DFT results

* indium cobalt bismuth antimonide (In4Co4BiSb3) (space group P-43m), +2% uniaxial strain along [110]: PBEsol+DMFT Sommerfeld parameter γ 15.94 mJ/(mol K²)
* hexagonal niobium diboride (NbB2), +3.6% shear strain between [11-20] and [0001]: PBEsol+DMFT Sommerfeld parameter γ 2.562 mJ/(mol K²); vs experimental value: unstrained NbB2 (P6/mmm): Sommerfeld coefficient 2.331 mJ/(mol K²)
* intermetallic Y3Ru2Ag (space group P4/mmm): r2SCAN ΔE_hull 0.0 meV/atom, atomisation energy per atom 5.01 eV per atom, total DOS at the Fermi energy 0.46 per eV per atom, bare linear specific-heat coefficient γ_b 6.48 mJ/(mol K²), crystal density 7.60 g/cm^3
* Ba2LaAsO6 (space group Fm-3m): PBEsol, harmonic upper bound over lower bound of the lowest phononic bandgap from DFT-PBEsol (taken as 1 without a gap) 1.28, PBEsol zero-point energy 53.9 meV/atom, vibrational entropy at 298 K (PBEsol) 257 J/(mol K), PBEsol phonon frequency of the octahedral tilting mode (imaginary shown as negative) 33 cm⁻¹